We ran r2SCAN on In<sub>3</sub>Mn<sub>4</sub>Pd<sub>9</sub> [I4/mmm, No. 139] and found that its shear modulus is 50 GPa and its E-modulus is 134 GPa. We ran r2SCAN on GeLi<sub>2</sub>S<sub>4</sub>Zn [Pmn2<sub>1</sub>, No. 31] and found that its shear modulus is 21 GPa and its E-modulus is 55 GPa. We ran r2SCAN on Ca<sub>4</sub>F<sub>30</sub>Ge<sub>4</sub>SnTi [R-3, No. 148] and found that its shear modulus is 16 GPa and its E-modulus is 32 GPa. We ran r2SCAN+rVV10 on CoIn<sub>2</sub>Se<sub>4</sub> [I-42m, No. 121] and found that its shear modulus is 19.3 GPa, its E-modulus is 49.5 GPa, its Poisson's ratio (μ) is 0.28, its ρ is 5.37 g cm⁻³, its incompressibility K is 37.9 GPa and its elastic anisotropy index Aᵁ is 1.1. When PdRh<sub>3</sub>Sc<sub>4</sub> [P4/mmm, No. 123] is calculated with r2SCAN, the shear modulus is 51.0 GPa, the E-modulus is 137 GPa, the Poisson's ratio (μ) is 0.34, the ρ is 7.32 g cm⁻³, the incompressibility K is 142 GPa and the elastic anisotropy index Aᵁ is 0.29. We ran r2SCAN on SrCoSi2 [R-3m] and found that its shear modulus is 54.0 GPa, its E-modulus is 135 GPa, its Poisson's ratio (μ) is 0.25, its ρ is 4.50 g cm⁻³, its incompressibility K is 86.6 GPa and its elastic anisotropy index Aᵁ is 1.3. When Au<sub>2</sub>Fe [I4/mmm, No. 139] is calculated with r2SCAN, the shear modulus is 32 GPa and the E-modulus is 90 GPa. When Sc4C2AsS [P-6m2] is calculated with r2SCAN, the shear modulus is 83.9 GPa, the E-modulus is 206 GPa, the Poisson's ratio (μ) is 0.23, the ρ is 4.08 g cm⁻³, the incompressibility K is 126 GPa and the elastic anisotropy index Aᵁ is 0.06.